Calculated properties

crystal & space group & functional & image contrast of the mask's dense lines [%] & mask ΔBF between two pitches [nm] \\
\hline
MgFe4 & I4/m & Meep, on r2SCAN & 96.0 & 6.8 \\